formula; symmetry; case; functional; result
YxIn1−xTaO4 (x = 0.65); P2/c; disordered solid solution; DFT (r2SCAN); "mixing energy 16.0 meV/atom; interaction parameter 0.422 eV per shared site; density 7.65 g/cm³; volume above Vegard's law 1.6 %"
AlNbxTa1−xO4 (x = 0.65); C2/m; disordered solid solution; DFT (r2SCAN); "mixing energy 0.3 meV/atom; interaction parameter 0.007 eV per shared site; density 5.06 g/cm³; volume above Vegard's law 0.0 %"
Sc2Te1.875Se1.125; Fddd; random alloy; r²SCAN+rVV10; "mixing energy 19.2 meV/atom; interaction parameter 0.137 eV per shared site; density 5.05 g/cm³; volume above Vegard's law 0.3 %"
Ta0.75V2.25B2; P4/mbm; random alloy; DFT (r2SCAN); "mixing energy 50.1 meV/atom; interaction parameter 0.445 eV per shared site; density 8.57 g/cm³; volume above Vegard's law 1.1 %"
CuSc0.233Ga0.767O2; R-3m; random alloy; DFT (r2SCAN); "mixing energy 20.4 meV/atom; interaction parameter 0.455 eV per shared site; density 5.86 g/cm³; volume above Vegard's law 0.1 %"
MgxNi1−xS (x = 0.938); Fm-3m; disordered solid solution; DFT (r2SCAN); "mixing energy 12.0 meV/atom; interaction parameter 0.408 eV per shared site; density 2.79 g/cm³; volume above Vegard's law 0.2 %"
(NixMg1−x)2V2O7 (x = 0.125); P21/c; disordered solid solution; r²SCAN+U; "mixing energy 0.1 meV/atom; interaction parameter 0.003 eV per shared site; density 3.51 g/cm³; volume above Vegard's law 0.0 %"
GdxY1−xVO3 (x = 0.875); Pnma; disordered solid solution; r²SCAN+U; "mixing energy 0.3 meV/atom; interaction parameter 0.015 eV per shared site; net spin moment 0.82 μB/atom; density 7.15 g/cm³; volume above Vegard's law 0.0 %"
W1.25Ta3.75Si3; I4/mcm; disordered solid solution; DFT (r2SCAN); "mixing energy -11.3 meV/atom; interaction parameter -0.096 eV per shared site; density 13.4 g/cm³; volume above Vegard's law -0.1 %"
Ga0.875Cu0.125N; P63mc; random alloy; DFT (r2SCAN); "mixing energy 52.4 meV/atom; interaction parameter 0.958 eV per shared site; net spin moment 0.09 μB/atom; density 6.06 g/cm³; volume above Vegard's law 0.7 %"
CdTe1−xSx (x = 0.629); F-43m; disordered solid solution; r²SCAN+rVV10; "mixing energy 24.5 meV/atom; interaction parameter 0.210 eV per shared site; density 5.30 g/cm³; volume above Vegard's law -0.6 %"
AgAl(Te1−xSx)2 (x = 0.625); I-42d; disordered solid solution; r²SCAN+rVV10; "mixing energy 38.4 meV/atom; interaction parameter 0.328 eV per shared site; density 4.67 g/cm³; volume above Vegard's law -0.4 %"